Y2CaF8 [Fmm2], mobile holes (h⁺) by HSE06 + spin-orbit coupling (remark: The holes are so heavy that they may hop rather than move in bands, which the calculation assumes) -> Seebeck coefficient α for a doping density of 1e+18/cm³ at 600 K 858 uV/K, Seebeck coefficient α for a doping density of 1e+19/cm³ at 600 K 660 uV/K, Seebeck coefficient α for a doping density of 1e+20/cm³ at 600 K 461 uV/K, Seebeck coefficient α for a doping density of 1e+21/cm³ at 600 K 263 uV/K
Pt2CoSc3 [Cmmm] by DFT-r2SCAN -> C11 215 GPa, C12 87.4 GPa, C13 101 GPa, C22 215 GPa, C23 100 GPa, C33 202 GPa
Fe2CoCaBa2F14 [C2/c] by r2SCAN+U shifted to the HSE06 gap -> absorption threshold for vertical transitions at α = 1 μm⁻¹ 4.21 eV, calculated absorption onset energy minus bandgap 1.08 eV, absorption threshold for vertical transitions at α = 10 μm⁻¹ 6.16 eV, direct optical absorption coefficient α at λ = 589 nm 0.00 per μm, ideal PCE at 0.5 μm absorber thickness (direct transitions only) 0.0 %
SnAu2Pd3 [Cmmm] by DFT-r2SCAN -> mean Bader atomic volume of palladium 16.0 Å^3, mean Bader atomic volume of gold 18.3 Å^3, mean Bader atomic volume of tin 15.4 Å^3